First-principles data

| formula | symmetry | system | method | remark | surface EA [eV] |
|---|---|---|---|---|---|
| SnGe (10-10) | P6_3mc | hydrogen-terminated film, 11.2 Å thick | HSE12s | doubtful: this k-mesh is coarse for a metal | 3.74 |
| mullite-type Al5O6(BO3) | - | (1 1 0) facet, terminated by B over O, from the bulk band edges | HSE | - | 2.42 |
| SrLaO2(O2) | Cm | (1 0 0) facet, terminated by O over O, O and Sr, from the bulk band edges | r²SCAN | - | 5.19 |
| LaPbSbO6 (11-20) | P312 | t_film = 5.5 Å | WC | - | 5.12 |
| RaSb2O6 (10-11) | P-31m | t_film = 11.0 Å | HSEsol | - | 3.76 |
| Ca(NH3)2(BH4)2 | Pbcn | (001) surface, ending in H over H and N, from the bulk band edges | HSE | - | -0.22 |
| cubic perovskite CsHgF3 (1 0 0) | - | terminated by HgF2 over CsF, from the bulk band edges | HSE | - | 4.45 |
| ZrSnSe4 | P2_1/m | 2D sheet, layer count 1 | HSE06+D3 | - | 5.03 |
| Na2LiRhH6 (1 1 0) | Fm-3m | t_film = 5.1 Å | HSEsol | - | 1.67 |
| Ag2TeO3 (0 0 1) | P2_1/c | t_film = 3.6 Å | GGA-PBEsol | - | 2.77 |
| InGeTaS5 (1 0 2) | P-1 | terminated by GeS2 over S, from the bulk band edges | HSE | - | 5.48 |
| ternary skutterudite Rh2Ge3Se3 (10-11) | - | terminated by half a layer of Ge2Se2 over GeSe2, Ge, 4 Rh, Ge, GeSe2, Ge2Se2 and GeSe2, from the bulk band edges | r²SCAN | - | 4.30 |